Calculated properties

r²SCAN+rVV10 run on CsYCdSe3 [Cmcm, #63], (010) face finished: surface energy per unit area = 0.32 J/m2
DFT-HSE06 run on Cs2SnIBrCl2 [I4mm] finished: calculated energy gap = 2.03 eV
DFT-r2SCAN run on ScMgIr2 [Fm-3m, #225] finished: CIELAB lightness L* = 77, a* coordinate in CIELAB color space = 9, b* = 4, C* (CIELAB color) = 10
DFT-r2SCAN run on KBeAlH6 [P312, #149] finished: effective mass of electrons in the (001) plane = 0.82 m0, electron mass parallel to the c-axis = 0.34 m0
HSE06 + spin-orbit coupling run on BaAg2SnSe2S2 [C2] finished: intrinsic electron or hole concentration at 600 K = 3.7e+14 cm⁻³, intrinsic electron or hole concentration at 900 K = 2.6e+16 cm⁻³
DFT (LDA) run on ordered Cr3Al0.5Ga0.5N [Fm-3m, #225] finished: mean density of states in a window of roughly ±0.2 eV centred on E_F = 1.037 states/eV per atom
r²SCAN+rVV10 run on Ba4AsPI2 [P2/m] finished: average Bader charge of Ba = 1.36 e, average Bader charge of As = -1.87 e, average Bader charge of P = -1.91 e, average Bader charge of I = -0.82 e
DFT-r2SCAN run on Rb2CdO2 [I4/mmm] finished: cell volume per atom = 24.5 Å3/atom